Cu2ZrS3 (C2/m) was studied in GGA-PBEsol, where its unit cell volume (Z = 4) equals 433.4 Å³.

Within HSE06+D3, SnZnS₂ (Cm) is found to have a volume of the unit cell (Z = 2) of 183.5 Å³.

scandium vanadate (P2/c) was studied in HSE06 hybrid DFT, where its volume of the conventional unit cell (12 atoms) equals 122.3 Å³ and its volume per atom equals 10.19 Å³.

Within r2SCAN+rVV10, K₄Ce₃AcSe₈ (R3̄m) is found to have a unit cell volume (hexagonal axes, 48 atoms) of 1528 Å³.

Within MACE-MPA-0 (machine-learned potential), HfW₃S₄O₄ (Cmmm) (remark: doubtful: it relaxed to a cell whose proportions differ from the given one's by over 8%) is found to have a volume of the unit cell (24 atoms) of 401.4 Å³ and a volume per atom of 16.72 Å³.

CdF2 (P42/mnm) was studied in revPBE, where its conventional cell volume equals 99.76 Å³ and its number of atoms in the cell equals 6.

cubic perovskite barium titanate was studied in PBE+U, where its unit cell volume equals 66.23 Å³ and its number of atoms in the cell equals 5.

Within GGA-PBEsol, Na₄Ti₃OsO₁₂ (Pc) is found to have a unit cell volume of 438.0 Å³, a number of formula units Z of 2 and a volume per atom of 10.95 Å³.

rutile vanadium dioxide was studied in MACE-MPA-0 (machine-learned potential) (remark: doubtful: it relaxed to a cell whose proportions differ from the given one's by over 8%), where its cell volume V equals 62.04 Å³ and its number of atoms in the cell equals 6.

Within DFT-LDA, aluminum thiophosphate (P4̄2c) is found to have a conventional cell volume (12 atoms) of 266.8 Å³.

Ba₂FeSnO₆ (Pmmm) was studied in PET-OMat-S (machine-learned potential) (remark: doubtful), where its volume of the unit cell equals 279.4 Å³ and its number of atoms in the cell equals 20.

In₂B₃As₄Sb (Cm) was studied in GGA-PBEsol, where its unit-cell volume equals 384.9 Å³ and its number of formula units Z equals 2.

Within MEAM (force field), PtCu (Cmmm) is found to have a volume of the unit cell (Z = 8) of 217.5 Å³.

Ru₄Nb₃C₆ (R3̄m) was studied in SOGGA11, where its unit cell volume (hexagonal axes) equals 444.6 Å³, its number of atoms in the cell equals 39 and its volume per atom equals 11.40 Å³.

Within r2SCAN meta-GGA, VMnB₃ (Cmcm) is found to have a unit cell volume (Z = 4) of 160.2 Å³.

Within r2SCAN meta-GGA, LuCoTe (F4̄3m) is found to have a unit cell volume of 234.0 Å³, a number of atoms in the cell of 12 and a volume per atom of 19.50 Å³.

LaCu₂Ag₃ (P6/mmm) was studied in OFR2, where its unit cell volume equals 110.9 Å³ and its number of formula units Z equals 1.

Within rVV10, PbGeS₂ (Amm2) is found to have a unit cell volume of 191.7 Å³ and a number of formula units Z of 2.

LaFeAl4 (Pmma) was studied in SevenNet-l3i5 (machine-learned potential), where its conventional cell volume equals 217.9 Å³ and its number of atoms in the cell equals 12.

HfAuPtZn (F4̄3m) was studied in DFT-LDA, where its volume of the unit cell equals 259.4 Å³ and its number of formula units Z equals 4.

gallium(II) sulfide (R3̄m) was studied in r2SCAN+D3(BJ), where its volume of the conventional unit cell (hexagonal axes, Z = 6) equals 258.0 Å³.

Within SevenNet-0 (machine-learned potential), Ti₂Cr₂C₃ (C2/m) is found to have a unit-cell volume (Z = 2) of 149.8 Å³.

Within r2SCAN meta-GGA, ZrNiGe (Pnma) is found to have a conventional cell volume (Z = 4) of 186.5 Å³.

Within SevenNet-0 (machine-learned potential), Sr₂Mn₂ZnPb₃ (I4mm) is found to have a volume of the unit cell (16 atoms) of 471.0 Å³.

Within r2SCAN meta-GGA, Sc₂LiAlGa (Pmc2₁) is found to have a volume of the conventional unit cell (10 atoms) of 197.1 Å³ and a volume per atom of 19.71 Å³.

SnGe₃S₈ (C2/m) was studied in rVV10, where its unit-cell volume equals 509.1 Å³ and its number of formula units Z equals 2.

YAgMgTe3 (R3m) was studied in r2SCANh, where its cell volume V (hexagonal axes) equals 585.9 Å³, its number of formula units Z equals 3 and its volume per atom equals 32.55 Å³.

Pd5Pt (P-62m) was studied in EAM (force field), where its volume of the unit cell (Z = 1) equals 88.50 Å³.

Within r2SCAN+rVV10, KZr₈Ge₈Sb₄Te₄ (Cmmm) is found to have a unit cell volume (Z = 2) of 1185 Å³.

Within GGA-PBEsol, MgCd₄O₅ (Cm) is found to have a conventional cell volume of 303.1 Å³ and a number of formula units Z of 2.

Within r2SCAN meta-GGA, MgHfIrGa (F-43m) is found to have a volume of the unit cell of 266.9 Å³ and a number of formula units Z of 4.

SrRu₂GeP (I4mm) was studied in MACE-MPA-0 (machine-learned potential), where its cell volume V (10 atoms) equals 189.0 Å³.